Task: estimate the GGA-PBEsol result for ZrRuNiZn (space group Pmmm).
Answer: unit cell volume (4 atoms) 56.86 Å³

Task: estimate the PET-MAD-S 1.6+D3(BJ) (machine-learned potential) result for TlGaSSe (space group P63mc).
Answer: conventional cell volume (8 atoms) 207.0 Å³

Q: What does r²SCAN give for NbMnB (space group P-62m)?
A: The unit cell volume is 99.18 Å³, the number of atoms in the cell is 9 and the volume per atom is 11.02 Å³.

Q: What does r²SCAN give for SrMgAg (space group Pnma)?
A: The unit cell volume is 333.2 Å³, the number of atoms in the cell is 12 and the volume per atom is 27.76 Å³.

Q: What does r²SCAN give for SbNH3Cl7 (space group P1)?
A: The unit cell volume (12 atoms) is 260.2 Å³.

Task: estimate the GGA-PBEsol result for zirconium diselenide (ZrSe2) (space group Fm-3m).
Answer: cell volume V (Z = 4) 278.5 Å³

Q: What does GGA-PBEsol give for K3CrMo2O6 (space group C2/m) (remark: not the ground state)?
A: The conventional cell volume (Z = 2) is 285.7 Å³.

Task: estimate the r2SCAN+U result for Rb3K2Fe2F9 (space group C2/c).
Answer: unit cell volume 1108 Å³, number of atoms in the cell 64 and volume per atom 17.31 Å³

Task: estimate the GGA-PBEsol result for ZnSi5P4 (space group I4/m).
Answer: volume of the conventional unit cell (20 atoms) 304.4 Å³ and volume per atom 15.22 Å³

Q: What does GGA-PBEsol give for InAl4P4As (space group R3m)?
A: The conventional cell volume (hexagonal axes) is 655.5 Å³ and the number of formula units Z is 3.

Q: What does MS1 give for MgBeSi2P4 (space group I-4)?
A: The unit cell volume is 301.0 Å³ and the number of formula units Z is 2.

Q: What does HSE give for BaPbRhGe2 (space group Fmm2)?
A: The unit-cell volume is 470.4 Å³, the number of atoms in the cell is 20 and the volume per atom is 23.52 Å³.

Q: What does PBE+D3(BJ) give for zinc-blende indium phosphide (space group F-43m)?
A: The cell volume V is 207.6 Å³ and the number of atoms in the cell is 8.

Q: What does r²SCAN give for molybdenum nitride trichloride (MoNCl3) (space group P-1)?
A: The cell volume V (Z = 4) is 526.2 Å³.

Task: estimate the PET-OMAD-S+D3(BJ) (machine-learned potential) result for KSrBi (space group P4/nmm).
Answer: volume of the unit cell (Z = 2) 248.3 Å³ and volume per atom 41.38 Å³

Q: What does r²SCAN give for Y4Zn3Al (space group Pmmm)?
A: The volume of the unit cell is 183.2 Å³ and the number of atoms in the cell is 8.